## PbTiO3 (C2/c), lead vacancy, in the growth environment that most promotes this defect
r2SCAN with HSE06 band edges results
remark: further charges may be stable
formation energy E_f of the defect with charge +2 for a Fermi level at the top of the valence band: 1.25 eV
formation energy E_f of the defect with charge +1 for a Fermi level at the top of the valence band: 2.51 eV
formation energy E_f of the defect with charge 0 for a Fermi level at the top of the valence band: 3.07 eV
formation energy E_f of the defect with charge -2 for a Fermi level at the top of the valence band: 4.88 eV

## BaNbSbO6 (P-31c), interstitial oxygen, in the growth environment that most promotes this defect
r2SCAN with HSE06 band edges results
formation energy E_f of the defect with charge +1 for a Fermi level at the top of the valence band: 0.78 eV
formation energy E_f of the defect with charge 0 for a Fermi level at the top of the valence band: 1.77 eV
formation energy E_f of the defect with charge -1 for a Fermi level at the top of the valence band: 5.00 eV
formation energy E_f of the defect with charge -2 for a Fermi level at the top of the valence band: 7.97 eV

## β-Ca2SiO4, silicon vacancy, in the growth environment that most promotes this defect
r2SCAN with HSE06 band edges results
remark: further charges may be stable
formation energy E_f of the defect with charge -4 for a Fermi level at the top of the valence band: 15.60 eV

## ordered AgGaSe0.5S1.5 (C2), selenium-on-sulfur antisite, 4c site (0.25, 0.23, 0.29), most favorable growth conditions for this defect
r2SCAN with HSE06 band edges results
formation energy E_f of the defect with charge 0 for a Fermi level at the top of the valence band: 0.03 eV

## monoclinic ZnWO4, substitutional chromium impurity at the zinc site, in the growth environment that most promotes this defect
r2SCAN with HSE06 band edges results
remark: further charges may be stable
formation energy E_f of the defect with charge +4 for a Fermi level at the top of the valence band: -5.70 eV
formation energy E_f of the defect with charge +3 for a Fermi level at the top of the valence band: -5.22 eV
formation energy E_f of the defect with charge +2 for a Fermi level at the top of the valence band: -4.36 eV
formation energy E_f of the defect with charge +1 for a Fermi level at the top of the valence band: -3.10 eV
formation energy E_f of the defect with charge 0 for a Fermi level at the top of the valence band: 0.63 eV

## chalcopyrite CdSiAs2, silicon-on-arsenic antisite, in the growth environment that most promotes this defect
r2SCAN with HSE06 band edges results
formation energy E_f of the defect with charge 0 for a Fermi level at the top of the valence band: 1.19 eV
formation energy E_f of the defect with charge -1 for a Fermi level at the top of the valence band: 1.56 eV

## YIn3S6 (P21/m), Mg on Y's site, in the growth that favours it most
r2SCAN with HSE06 band edges results
formation energy E_f of the defect with charge +1 for a Fermi level at the top of the valence band: 0.25 eV
formation energy E_f of the defect with charge 0 for a Fermi level at the top of the valence band: 1.48 eV
formation energy E_f of the defect with charge -1 for a Fermi level at the top of the valence band: 2.07 eV

## ordered CuIn0.5Ga0.5TeSe (C2), substitutional fluorine impurity at the selenium site, in the growth environment that most promotes this defect
r2SCAN+rVV10 with HSE06 band edges results
formation energy E_f of the defect with charge +1 for a Fermi level at the top of the valence band: 1.13 eV
formation energy E_f of the defect with charge 0 for a Fermi level at the top of the valence band: 1.90 eV
formation energy E_f of the defect with charge -1 for a Fermi level at the top of the valence band: 2.29 eV
formation energy E_f of the defect with charge -2 for a Fermi level at the top of the valence band: 4.05 eV

## Rb3PdH5 (P4/mbm), interstitial Cu, in the growth that favours it most
r2SCAN with HSE06 band edges results
formation energy E_f of the defect with charge +3 for a Fermi level at the top of the valence band: -1.82 eV
formation energy E_f of the defect with charge +2 for a Fermi level at the top of the valence band: -1.51 eV
formation energy E_f of the defect with charge +1 for a Fermi level at the top of the valence band: -1.01 eV
formation energy E_f of the defect with charge 0 for a Fermi level at the top of the valence band: 1.79 eV
formation energy E_f of the defect with charge -1 for a Fermi level at the top of the valence band: 5.28 eV

## ScWN3 (R3c), C on N's site, in equilibrium with the phases into which the crystal would decompose
r2SCAN with HSE06 band edges results
remark: further charges may be stable
formation energy E_f of the defect with charge +3 for a Fermi level at the top of the valence band: -1.75 eV
formation energy E_f of the defect with charge +1 for a Fermi level at the top of the valence band: 1.89 eV
formation energy E_f of the defect with charge 0 for a Fermi level at the top of the valence band: 4.05 eV
formation energy E_f of the defect with charge -1 for a Fermi level at the top of the valence band: 5.12 eV

## BaSr2F6 (I4/mmm), F vacancy, site 4d at 0 0.5 0.25, in the growth that favours it most
r2SCAN with HSE06 band edges results
remark: further charges may be stable
formation energy E_f of the defect with charge +1 for a Fermi level at the top of the valence band: -6.38 eV
formation energy E_f of the defect with charge 0 for a Fermi level at the top of the valence band: 0.66 eV
formation energy E_f of the defect with charge -1 for a Fermi level at the top of the valence band: 9.04 eV

## La2CuGaSe5 (Cmc21), Si on Ga's site, in the growth that favours it most
r2SCAN+rVV10 with HSE06 band edges results
formation energy E_f of the defect with charge +1 for a Fermi level at the top of the valence band: 0.23 eV
formation energy E_f of the defect with charge 0 for a Fermi level at the top of the valence band: 1.62 eV
formation energy E_f of the defect with charge -1 for a Fermi level at the top of the valence band: 3.41 eV

## P2S7 (P21/c), substitutional bromine impurity at the sulfur site, Wyck. 4e, frac. coords 0.45 0.1 0.62, defect's lowest-energy growth limit
r2SCAN+rVV10 with HSE06 band edges results
formation energy E_f of the defect with charge +1 for a Fermi level at the top of the valence band: 0.12 eV
formation energy E_f of the defect with charge 0 for a Fermi level at the top of the valence band: 1.68 eV
formation energy E_f of the defect with charge -1 for a Fermi level at the top of the valence band: 3.48 eV

## 3R-WSe2, substitutional niobium impurity at the tungsten site, in the growth environment that most promotes this defect
r2SCAN+rVV10 with HSE06 band edges results
formation energy E_f of the defect with charge 0 for a Fermi level at the top of the valence band: 0.23 eV
formation energy E_f of the defect with charge -1 for a Fermi level at the top of the valence band: 0.32 eV

## double perovskite Ba2DySbO6, substitutional erbium impurity at the dysprosium site, in the growth environment that most promotes this defect
r2SCAN with HSE06 band edges results
remark: further charges may be stable
formation energy E_f of the defect with charge 0 for a Fermi level at the top of the valence band: 0.03 eV

## ScSb3Te6 (R-3m), Sn on Sb's site, in the growth that favours it most
r2SCAN+rVV10 with HSE06 band edges results
remark: further charges may be stable
formation energy E_f of the defect with charge 0 for a Fermi level at the top of the valence band: 0.43 eV
formation energy E_f of the defect with charge -1 for a Fermi level at the top of the valence band: 0.59 eV